First-principles data

At the MACE-MPA-0 (machine-learned potential) level, TaNb3O8 (space group Pmmm) shows a volume of the conventional unit cell of 146.3 Å³ and a number of formula units Z of 1. At the MACE-MPA-0 (machine-learned potential) level, Mo5V (space group C2/m) shows a unit cell volume of 184.4 Å³, a number of atoms in the cell of 12 and a volume per atom of 15.37 Å³.